Computed values

At the a symmetry test for polarity (on r²SCAN+rVV10's structure) level, SnCs₂S₃ (Cmcm) shows an ideal polarisation reversal field of 0.0 MV/cm.